{"compound": "intermetallic Ag₂Cu₄Ir", "space_group": "Imm2, No. 44", "method": "r2SCAN", "unit cell volume (Z = 2) [Å³]": 191.1, "volume per atom [Å³]": 13.65}
{"compound": "GdCu6O8Cl", "space_group": "Fm-3m", "method": "r2SCAN+U", "unit cell volume [Å³]": 788.5, "number of formula units Z": 4, "volume per atom [Å³]": 12.32}
{"compound": "barium lutetium sulfide Ba₃Lu₂S₆", "space_group": "I4/mmm, No. 139", "method": "PBEsol", "unit cell volume (22 atoms) [Å³]": 626.1}
{"compound": "intermetallic CsBa₄Au₅", "space_group": "Cmcm, No. 63", "method": "PBE", "unit cell volume (40 atoms) [Å³]": 1439, "volume per atom [Å³]": 35.97}
{"compound": "titanium zirconium niobium nitride TiZr₂NbN₄", "space_group": "P-6m2, No. 187", "method": "PBEsol", "unit cell volume [Å³]": 86.44, "number of atoms in the cell": 8}
{"compound": "Sr₁₅MgNb₈O₂₄N₈", "space_group": "Cm, No. 8", "method": "r2SCAN", "unit cell volume [Å³]": 1646, "number of formula units Z": 2}
{"compound": "CaLa₃Al₆Th₂O₁₈", "space_group": "C2, No. 5", "method": "r2SCAN", "unit cell volume [Å³]": 645.6, "number of atoms in the cell": 60, "volume per atom [Å³]": 10.76}
{"compound": "chalcopyrite LiInTe₂", "method": "LDA", "unit cell volume (Z = 4) [Å³]": 494.0}